Calculated properties

r2SCAN run on TiWNi6 (space group No. 187) finished: E_form = -0.24 eV per atom
r2SCAN+U run on Sr2FeInO5 (space group Cmc21) finished: E_form = -2.42 eV per atom
PBEsol+D3(BJ) run on Na4Cd2S2TeSe (space group No. 8) (remark: doubtful: it includes the strain energy of another functional's geometry) finished: E_form = -0.88 eV per atom
MACE-MPA-0+D3(BJ) (machine-learned potential) run on Ti6In2Se (space group Fm-3m) finished: E_form = -0.29 eV per atom
MS2 run on PtAu (space group No. 129) finished: E_form = 0.03 eV per atom
r2SCAN run on Sc4AgIn2Ga (space group No. 166) finished: E_form = -0.48 eV per atom
r2SCAN run on Na2C2O4N8·3H2O (space group No. 5) finished: E_form = -0.46 eV per atom
r2SCAN+rVV10 run on KSrN4 (space group No. 141) finished: E_form = -0.46 eV per atom
TM run on HfFe4Pd (space group No. 216) (remark: doubtful: it includes the strain energy of another functional's geometry) finished: E_form = -0.19 eV per atom
r2SCAN run on Mg63Zn8GeN48 (space group No. 143) finished: E_form = -0.77 eV per atom
r2SCAN run on HgPb2Sn3Te5Se (space group No. 8) finished: E_form = -0.32 eV per atom
r2SCAN run on ZrZn2 (space group No. 194) finished: E_form = -0.37 eV per atom; vs observed: ZrZn2 (Fd-3m): formation enthalpy -148 kJ/mol (298 K)
r2SCAN run on TaVCr (space group No. 74) finished: E_form = -0.10 eV per atom
rMS-RPBEl run on InAl2NAs2 (space group No. 156) finished: E_form = -0.28 eV per atom
r2SCAN run on HfMnGe (space group No. 62) finished: E_form = -0.62 eV per atom
PBEsol run on LiAlGe (space group F-43m) finished: E_form = -0.30 eV per atom